DFT results

crystal  space group  theory  atomic volume [Å3/atom]
In2Al2P3As  P3m1  PBEsol  23.5
UBe₄N₄  I4/m, #87  r2SCAN  8.5